## P2/c InTaO4(010) on Pmc21 AlInN2(010) [wurtzite (10-10)]
r²SCAN+rVV10 results
work of separation: 2.44 J/m²
shortest distance across: 2.12 Å
interface dipole: 0.10 eV

## CaLaZn3 (Cmcm)
DFT (r2SCAN) results
nearest neighbours (Zn–Zn): 2.60 Å
nearest neighbours (Ca–Zn): 3.08 Å
nearest neighbours (La–Zn): 3.25 Å

## FeTaO4 (Pca21)
DFT (r2SCAN) results
density: 7.55 g/cm³
cohesive energy: 6.49 eV/atom

## HfMoFe4 (F-43m)
r²SCAN with spin–orbit coupling results
orbital moments (spins along a, Hf): -0.011 μB
orbital moments (spins along a, Mo): -0.038 μB
orbital moments (spins along a, Fe): 0.039 μB

## BaCaLa2Pt (P4/mmm)
DFT (r2SCAN) results
volume: 40.0 Å³ per atom

## Ca4Ti4O11 (Pm)
r²SCAN+U results
electron density of states mass: 1.6 m_e
effective density of conduction states at 300 K: 4.9e+19 per cm³
distance to the next conduction band of its spin: 0.01 eV
hole mass: 6.3 m_e
hole density of states mass: 8.8 m_e
effective density of valence states at 300 K: 6.5e+20 per cm³

## Al(111)/Pt2Si(112)
r²SCAN+rVV10 results
spacing: 2.01 Å

## NaTaN2 (R-3m), free holes
r²SCAN with spin–orbit coupling results
Seebeck coefficient at 600 K (doping 1e+18 per cm³): 606 μV/K
Seebeck coefficient at 600 K (doping 1e+19 per cm³): 410 μV/K
Seebeck coefficient at 600 K (doping 1e+20 per cm³): 228 μV/K
Seebeck coefficient at 600 K (doping 1e+21 per cm³): 121 μV/K

## Sc4Rh2Pd (01-12) surface (R-3m), terminated by a half layer of Pd over 2 Sc
DFT (r2SCAN) results
work function: 3.17 eV

## lutetium scandate (R-3)
DFT (r2SCAN) results
bulk modulus: 176 GPa

## Ru2TaIn (P4/mmm)
DFT (r2SCAN) results
states at the Fermi level per eV per atom of its element (Ru 4d): 0.078
states at the Fermi level per eV per atom of its element (Ta 5d): 0.12
states at the Fermi level per eV per atom of its element (In 5s): 0.018
states at the Fermi level per eV per atom of its element (In 5p): 0.017

## GaAlF6 (P312)
PBE0 results
formation energy: -3.22 eV per atom

## Ta2WMo (P4/mmm)
PET-OMAD-S (machine-learned potential) results
remark: without LO-TO splitting
highest zone-center phonon: 228 cm⁻¹

## cubic Hf3N4 (I-43d)
DFT (r2SCAN) results
remark: signs depend on the cell's orientation
Pockels coefficient (r41): 0.91 pm/V

## CaBi2HfO6 (R3), (0001)-plane biaxial strain: -3.6%
DFT (PBEsol) results
lowest optical phonon at the zone centre (negative if imaginary): 88.43 cm⁻¹

## CsGdZnO3 (Cmcm)
r²SCAN, with HSE06's ε∞ results
static dielectric constant: 19.2